According to HSE, a disordered solid solution of PbS0.378Se0.622 (No. 225) has a calculated bowing parameter b of the energy gap of -0.01 eV.